DFT results

1. TmOF (R-3m): PBEsol volume of the unit cell (hexagonal axes) 219.6 Å³, number of atoms in the cell 18
2. MgBeSnPbP2As2 (No. 1): PBEsol volume of the unit cell (8 atoms) 190.5 Å³
3. NiNb3S6 (P6322): r2SCAN volume of the unit cell 349.2 Å³, number of atoms in the cell 20
4. wurtzite gallium(III) arsenide: PET-OMAD-S+D3(BJ) (machine-learned potential) volume of the unit cell 87.90 Å³, number of atoms in the cell 4